Simulation summary

At the rMS-RPBEl level, substitutional germanium on the tin site in Cu3Au-type Pt3Sn (1 out of 8) shows a density of states within about 0.4 eV of the Fermi level of 0.359 states/eV per atom. At the optB88-vdW level, substitutional antimony on the arsenic site in Sc2PAs (P4/mmm) (1 out of 8) shows a density of states within about 0.4 eV of the Fermi level of 0.139 states/eV per atom. According to DFT-PBEsol, ZrB12 (Fm-3m) (+2.4% biaxial strain in the (111) plane) has a density of states within about 0.4 eV of the Fermi level of 0.104 states/eV per atom, an energy relative to the unstrained cell of 16.80 meV/atom and a mean in-plane stress, positive in tension of 13.96 GPa. At the r²SCAN+D3(BJ) level, WMo2SnSe8 (P3m1) (keeping the WMo2VSe8 lattice) shows a density of states within about 0.4 eV of the Fermi level of 0.186 states/eV per atom. According to DFT-PBEsol, a neutral phosphorus-on-gallium antisite defect (next to 1 N) in Ga2Al2N3P (R3m) (32-site supercell) has a density of states within about 0.4 eV of the Fermi level of 0.052 states/eV per atom. At the DFT-PBEsol level, TiCr2Mn (F-43m) shows a density of states within about 0.4 eV of the Fermi level of 0.719 states/eV per atom. According to DFT-HSE06, SrNi4O8 (R-3m) has a density of states within about 0.4 eV of the Fermi level of 0.001 states/eV per atom and a largest spin moment on one atom of 1.729 μB. According to r²SCAN+SOC, NaLaNiCuAs2 (P-6m2) has a density of states within about 0.4 eV of the Fermi level of 0.502 states/eV per atom. According to DFT-PBEsol, In2AlF6 (C2/m) has a density of states within about 0.4 eV of the Fermi level of 0.061 states/eV per atom. According to DFT-HSE06, substitutional scandium on the calcium site in CaAgZn4 (F-43m) (1 out of 4) has a density of states within about 0.4 eV of the Fermi level of 0.347 states/eV per atom. According to DFT (LDA), CoAg (R-3m) (↑↓↑↓ spin stacking of (0001) planes) has a density of states within about 0.4 eV of the Fermi level of 1.310 states/eV per atom and a largest spin moment on one atom of 1.648 μB. At the DFT-HSE06 level, TaMoC2 (P-6m2) (periodic 1/1 multilayer) shows a density of states within about 0.4 eV of the Fermi level of 0.400 states/eV per atom.